Computed values

| Compound | Symmetry | Theory | Result |
|---|---|---|---|
| MgZnO2 | P-6m2 | GGA-PBEsol | volume per atom 11.2 Å³ per atom |
| LiScRhGe | F-43m | linear response in PBEsol | dimensionless e-ph coupling constant 0.53 |
| lithium azide (LiN3) | #12 | HSE06 | total magnetic moment per atom 0.00 μB per atom |
| Zr5Sb3Se | #193 | isotropic Eliashberg theory in r2SCAN | T_c (iso. Eliashberg, r2SCAN) 4.0 K |